[HSE06 + spin-orbit coupling] hexagonal BaZnSi (P63/mmc), electrons as charge carriers: thermopower at 900 K for a doping level of 1e+19 cm⁻³ = -1 uV/K, thermopower at 900 K for a doping level of 1e+21 cm⁻³ = -19 uV/K
[r²SCAN+U] rhombohedral Mg10Mn9FeGe10O40 (R-3m): volume = 10.6 Å3/atom
[r²SCAN+rVV10] TaB2 (10-12)/InGaSb2 (001) [zincblende (100)] junction (remark: this method failed a lab check: work of separation): work of separation = 2.21 J/m^2
[hybrid DFT (HSE06)] monoclinic ordered Y3CTe1.5S0.5 (C2/m): calculated band-gap energy (incl. SOC) = 0.00 eV